Crystal & Symmetry & System & Method & Remark & Surface energy γ [J m-2] \\
\hline
TiNbAs & Pnma & (101) surface & r²SCAN & - & 1.87 \\
Fe$_{3}$Al & Fm$\bar{3}$m & (331) surface & r²SCAN & - & 2.29 \\
BiInS2 & P21/m & (111) surface & r²SCAN & - & 0.19 \\
NiGa$_{16}$TiSn$_{6}$O$_{40}$ & P1 & (10$\bar{1}$) surface, ISPIN = 1 & r²SCAN & - & 1.02 \\
HgGeSe & P21/m & (110) surface & r²SCAN+rVV10 & - & 0.36 \\
PdIn14Ge6S28 & P-1 & (011) surface & r²SCAN & - & 0.26 \\
Ti$_{2}$CuGe$_{4}$ & Cmcm & (151) surface & r²SCAN & - & 1.37 \\
ZnAl$_{2}$O$_{4}$ spinel & - & (100) surface & r²SCAN & - & 1.71 \\
WMoO6 & Amm2 & (111) surface & r²SCAN & - & 0.56 \\
TaCo$_{4}$Al$_{5}$ & P4/mmm & (101) surface, slab thickness = 8.3 Å & r²SCAN-L & doubtful: it includes the strain energy of another functional's geometry & 2.75 \\
MgZrSb & I4/mmm & (001) surface, 14.7 Å film & HSE06 & doubtful: it includes the strain energy of another functional's geometry & 0.55 \\
gamma-Cu$_{3}$Sn & - & (110) surface, Cu$_{3}$Sn-terminated, with Cu$_{3}$Sn beneath & r²SCAN & - & 0.84 \\
EuZnGe & P6$_{3}$/mmc & (10$\bar{1}$0) surface, terminated by half a plane of Eu, with ZnGe beneath & r²SCAN & - & 1.24 \\
MnFe$_{2}$Ge$_{2}$ & Pmma & (010) surface & r²SCAN & - & 1.47 \\
Ba$_{2}$CaTe$_{3}$ & P$\bar{3}$m1 & (10$\bar{1}$2) surface, Ba$_{2}$CaTe$_{3}$-terminated, with Ba$_{2}$CaTe$_{3}$ beneath & r²SCAN+rVV10 & - & 0.39 \\
ZnIn$_{22}$SnO$_{32}$ & R3m & (02$\bar{2}$1) surface & r²SCAN+rVV10 & - & 0.68 \\
Mg$_{2}$BN$_{2}$Br & C2/c & (22$\bar{1}$) surface & r²SCAN & - & 0.69 \\
L10 PtZn & P4/mmm & (102) surface & r²SCAN+rVV10 & - & 2.03 \\
YAlCO & P6$_{3}$mc & (11$\bar{2}$0) surface, slab thickness = 3.4 Å & MACE-MPA-0 (machine-learned potential) & - & 1.29 \\
Nb4FeP & P4/mcc & (001) surface, ending in half a plane of FeP over 4 Nb & r²SCAN & - & 2.29 \\
BeAl$_{2}$SiN$_{4}$ & I$\bar{4}$2m & (102) surface & r²SCAN & - & 2.59 \\
Si$_{3}$(BO$_{3}$)$_{4}$ & F$\bar{4}$3c & (210) surface & r²SCAN+rVV10 & may be polar & 1.43 \\
manganese(II) hexacyanoosmate(II) & #162 & (10-10) surface plane & r²SCAN & - & 0.26 \\
Hf$_{5}$Si$_{3}$B & P6$_{3}$/mcm & (21$\bar{3}$0) surface & r²SCAN & - & 2.15 \\